Calculated properties

Compound & Symmetry & Case & Functional & Remark & Result \\
\hline
MgZnZrO4 & Imma & - & r²SCAN & - & average vibrational frequency of the magnesium atoms 327 cm-1; average vibrational frequency of the zinc atoms 170 cm-1; average vibrational frequency of the zirconium atoms 225 cm-1; average vibrational frequency of the oxygen atoms 438 cm-1 \\
Cs3 I9 Mn2 Na1 & P-3m1 & - & r2SCAN+U+rVV10 & - & N(E$_F$) including spin-orbit coupling 0.34 per eV per atom \\
Al1 Li1 Pt2 Sr2 & Ibam & - & r²SCAN & - & Pt 5d PDOS per atom integrated over occupied states 9.4; centre of gravity of the occupied Pt 5d states with respect to the Fermi energy -3.18 eV; Al 3p PDOS per atom integrated over occupied states 2.2; centre of gravity of the occupied Al 3p states with respect to the Fermi energy -3.68 eV \\
S3 Sb1 Tl3 & R3m & - & GLLB-SC & - & calculated offset of the lowest direct bandgap above the fundamental bandgap with the GLLB-SC functional 0.03 eV \\
Bi2 Mg1 Ni2 Zr1(110) slab & I-42d & 8.7 Å thick film & DFT-LDA & doubtful: it includes the strain energy of another functional's geometry & specific surface energy 1.38 J m⁻² \\
Cd1 Mg1 Te2(10-14) slab & R3m & top layer half a plane of MgCd, then 2 Te & r2SCAN+rVV10 & - & mean E$_{surf}$ 0.52 J m⁻²; energy of occupied surface states above the valence band maximum 0.34 eV; average isotropic surface stress (positive = tensile) -0.2 N/m \\
ScNi5 & F-43m & - & r²SCAN & - & magnetisation μ$_{0M}$ 0.36 T; P(E$_F$) -79 % \\
SrCa2F & Fd-3m & - & r2SCAN+rVV10 & - & bulk modulus B 26 GPa \\
Cd3ZnTe3S & Pmm2 & +1% uniaxial strain along [001] & GGA-PBEsol & - & energy difference ΔE with respect to the unstrained lattice 0.256 meV atom⁻¹; longitudinal stress in uniaxial tension (+) or compression (−) 0.279 GPa \\
K2 Pu1 Te4 Y1 & P2/m & - & r2SCAN+rVV10 & - & Pu spin moment magnitude (with SOC) 4.79 μB \\
B1 Rb1 Se3 & P2$_1$/c & F$_\text{Se}$ center, reduced coordinates (0.04, 0.69, 0.86), position 4e & HSE & further charges may be stable & (+/-) transition level above the valence band 0.99 eV; (+/-) transition level below the conduction band 1.51 eV \\
Cu2 K1 Sb2 Y1 & P-3m1 & - & r2SCAN+rVV10 & - & interband imaginary permittivity ε″ at 0.5 eV 1.3; interband imaginary permittivity ε″ at 0.75 eV 0.23; interband imaginary permittivity ε″ at 1 eV 0.94; interband imaginary permittivity ε″ at 1.25 eV 2.9; interband imaginary permittivity ε″ at 1.5 eV 5.5; interband imaginary permittivity ε″ at 2 eV 15 \\